Compound & Symmetry & Case & Method & Remark & Electronic heat capacity coefficient γ [mJ/(mol K²)] \\
\hline
Fe5 Si1 Sn2 & #65 & under uniaxial strain of -1.5% in the [010] direction & PBEsol+DMFT & not the ground state & 56.088 \\